First-principles data

## SmTeF (P4/nmm)
SevenNet-l3i5 (machine-learned potential) results
cell volume V: 132.7 Å³
number of atoms in the cell: 6

## PaYC2 (R-3m)
hybrid DFT (HSE06) results
cell volume V (hexagonal axes): 197.8 Å³
number of atoms in the cell: 12

## SiGe (P3m1)
GFN1-xTB (tight binding) results
cell volume V: 276.8 Å³
number of atoms in the cell: 12

## Mo2W (P-3m1)
DFT-LDA results
cell volume V: 45.76 Å³
number of atoms in the cell: 3

## CuAgPt (P3m1)
hybrid DFT (HSE06) results
cell volume V (3 atoms): 44.63 Å³

## CuSO4 (Pnma)
vdW-DF3-opt2 results
cell volume V (24 atoms): 274.1 Å³

## ZrSrTeO6 (P312)
DFT (PBEsol) results
cell volume V (Z = 1): 132.3 Å³
volume per atom: 14.70 Å³

## MoAs (I4_1md)
SevenNet-0 (machine-learned potential) results
cell volume V (8 atoms): 131.4 Å³
volume per atom: 16.42 Å³